DFT results

- As2Cl3PSr6 in C2/m, #12: r²SCAN+rVV10 mean Bader atomic volume of strontium 20.6 Å^3, mean Bader atomic volume of arsenic 44.6 Å^3, mean Bader atomic volume of phosphorus 42.0 Å^3, mean Bader atomic volume of chlorine 36.1 Å^3
- AgAuCs4O in P21/m, #11: r2SCAN mean Bader atomic volume of cesium 44.9 Å^3, mean Bader atomic volume of silver 62.8 Å^3, mean Bader atomic volume of gold 51.2 Å^3, mean Bader atomic volume of oxygen 21.9 Å^3